crystal, method, remark, Cahill-Watson-Pohl minimum thermal conductivity at T = 300 K [W/m·K], Cahill-Pohl minimum thermal conductivity at high temperature [W/m·K], compressional wave velocity [km/s], S-wave velocity [km/s]
amorphous Al59Si24Li17 oxide, r2SCAN+rVV10, a learned potential made the glass, 1.3, 1.6, 6.87, 3.95
amorphous Pb50Bi30Ba20 oxide, r2SCAN+rVV10, a learned potential made the glass, 0.34, 0.35, 2.30, 1.25
In₁₁Si₂₁Te₆₈ glass (at.%), r2SCAN+rVV10, a learned potential made the glass; its conductivities tend to be high, 0.24, 0.24, 2.25, 1.25
Ge₅₀Si₁₄Se₃₆ glass (at.%), r2SCAN+rVV10, a learned potential made the glass; its conductivities tend to be high, 0.47, 0.49, 3.56, 2.03
amorphous Zr85La15 oxynitride with 20% N, r2SCAN+rVV10, a learned potential made the glass, 1.0, 1.1, 5.64, 2.99
amorphous Si95La5 oxide, r2SCAN+rVV10, a learned potential made the glass; the cells have voids, 0.96, 1.1, 5.46, 3.29
(SiO₂)₀.₆₉(MgO)₀.₃₁ glass, r2SCAN+rVV10, a learned potential made the glass, 1.1, 1.3, 6.21, 3.51
Ge₃₈As₂₁Se₄₁ glass (at.%), r2SCAN+rVV10, a learned potential made the glass; its conductivities tend to be high, 0.38, 0.39, 2.88, 1.64
C₆₀H₄₀ glass (density 2.391 g/cm³), r2SCAN+rVV10, a learned potential made the glass; the glass is under strong stress, 2.1, 5.2, 13.2, 7.57
Si₃₇B₃₅H₂₈ glass (density 2.081 g/cm³), r2SCAN+rVV10, a learned potential made the glass, 1.4, 1.8, 7.72, 4.37
"In₂O₃–SnO₂–ZnO glass (24.2 mol% In₂O₃, 48.4 mol% SnO₂, 27.3 mol% ZnO)", r2SCAN+rVV10, a learned potential made the glass, 0.94, 1.1, 5.18, 2.60
(SnO₂)₀.₆₁₁(Al₂O₃)₀.₂₄₃(In₂O₃)₀.₁₄₆ glass, r2SCAN+rVV10, a learned potential made the glass, 1.0, 1.2, 5.61, 2.98
(SiO₂)₀.₉₄₇(Al₂O₃)₀.₀₅₃ glass, r2SCAN+rVV10, a learned potential made the glass, 1.0, 1.2, 5.87, 3.55
amorphous As19Si18Se45Te18, r2SCAN+rVV10, a learned potential made the glass; its conductivities tend to be high, 0.25, 0.26, 2.21, 1.21